Computed values

formula & space group & method & unit-cell volume (Z = 4) [Å³] \\
\hline
BaGe & Cmcm & r²SCAN & 265.1 \\